Within PET-OMat-S (machine-learned potential), HfTi5C4 in P3m1 (at 8 GPa) is found to have an average volume per atom of 12.3 Å3/atom.

americium diiodide in No. 14 was studied in DFT-r2SCAN, where its formation energy from the elements equals -1.81 eV atom⁻¹.